Task: estimate the HSE06 result for nitrogen substituting for oxygen (NO) in amorphous In–Ga–Zn–O (14.3 at.% In, 14.3 at.% Ga, 14.3 at.% Zn and 57.1 at.% O) (remark: this method missed its lab check; a learned potential made the glass; often inside a band).
Answer: standard deviation over sites of the vertical charge transition level above the VBM, charge 0 to -1 0.44 eV

Q: What does r2SCAN give for HfNiIrIn (space group F-43m)?
A: The optical absorption per unit volume of a small spherical particle in water between 400 and 700 nm is 12 μm²/μm³ and the optical absorption per unit volume of a small spherical particle in water between 700 and 1350 nm is 7.4 μm²/μm³.

Q: What does HISS give for Rb2CaMgF6 (space group Fm-3m) (under 4.5 GPa pressure)?
A: The volume is 14.4 A^3/atom.

Q: What does r2SCAN, intrinsic part, bands filled at 300 K give for Y3C2 (space group P-3m1)?
A: The unconventional spin Hall conductivity (r²SCAN, spin polarisation along the spin flow) is 2 ħ/e S/cm and the spin Hall conductivity (r2SCAN) is 3 ħ/e S/cm.